Calculated properties

HgZnGa4O8 (F-43m) by DFT (r2SCAN) => total magnetic moment per formula unit 0.00 μB
Hf1 N4 Y3 (Cmmm, orthorhombic) by DFT (r2SCAN) => total spin moment per formula unit 0.00 μB
Al1 Bi1 Ge1 (Pmm2, orthorhombic) by r2SCAN+rVV10 => M_tot 0.00 μB per formula unit
MoO2 (I41/amd) by r2SCAN+D3(BJ) => total magnetic moment 2.00 μB/formula unit